formula, space group, theory, remark, result
orthorhombic VB(010) on a cubic Pd(100) substrate, -, r2SCAN+rVV10, -, work of separation 4.97 J/m²; shortest distance across 2.29 Å; contact potential -1.56 eV
trigonal As2Ge2Se5, P-3m1, r2SCAN+rVV10, -, distance to the next valence band 0.31 eV
triclinic CrF6O2Sb, P-1, r2SCAN+U+rVV10, -, bulk over shear modulus 1.37; longitudinal sound speed 3.24 km/s; transverse sound speed 1.97 km/s; mean sound speed 2.18 km/s; Debye temperature 279 K; minimum lattice thermal conductivity 0.74 W/(m K)
Ti-terminated 211 MAX-type Ti2SC(0001) with a RuAl(110) overlayer, -, r2SCAN+rVV10, -, work of separation 4.65 J/m²; work of adhesion (at most twice the metal's surface energy) 4.65 J/m²; contact angle 44.0 degrees; spacing 2.29 Å
rhombohedral Ba2EuO6Ta, R-3, DFT-r2SCAN, -, shear modulus 48.5 GPa; Young's modulus 130 GPa; Poisson ratio 0.34; density 7.56 g/cm³; hydrostatic bulk modulus 138 GPa; universal anisotropy index 0.45
orthorhombic Ge4La3Rh4, Immm, DFT-r2SCAN, -, interband ε2 (0.5 eV) 64; interband ε2 (0.75 eV) 46; interband ε2 (1 eV) 44; interband ε2 (1.25 eV) 26; interband ε2 (1.5 eV) 20; interband ε2 (2 eV) 13
orthorhombic Ag2Ga9Y3, Immm, DFT-r2SCAN, -, states at the Fermi level 0.41 per eV per atom
Sn4S3Te, C2/m, DFT (LDA), -, volume 25 Å³ per atom
K2CuF4, Cmce, r2SCAN+U, -, mean Bader charge (K) 0.89 e; mean Bader charge (Cu) 1.41 e; mean Bader charge (F) -0.80 e
Bi2Te3-type indium sesquitelluride, -, r2SCAN + SOC, "The undoped crystal's own electrons and holes change the coefficient by 10 μV/K or more up to 10²¹ per cm³ at 300 K, up to 10²¹ at 600 K and up to 10²¹ at 900 K, and the second set's often at heavier doping and lower temperature too. Those values hang on the overlap, and on giving electrons and holes the same relaxation time. r2SCAN can close a real gap. HSE06 gives these bands no gap", "undoped conductivity over relaxation time (a, 300 K) 89 ×10¹⁸ per Ω m s; undoped conductivity over relaxation time (a, 600 K) 92 ×10¹⁸ per Ω m s; undoped conductivity over relaxation time (a, 900 K) 97 ×10¹⁸ per Ω m s; undoped conductivity over relaxation time (c, 300 K) 170 ×10¹⁸ per Ω m s; undoped conductivity over relaxation time (c, 600 K) 170 ×10¹⁸ per Ω m s; undoped conductivity over relaxation time (c, 900 K) 160 ×10¹⁸ per Ω m s"
tetragonal NiPdV2, P4/mmm, DFT-r2SCAN, -, states at the Fermi level 0.94 per eV per atom
hexagonal Ti2AlN(0001) on a cubic Y2O3(110) substrate, -, r2SCAN+rVV10, -, shortest distance across 1.96 Å; interface dipole 3.32 eV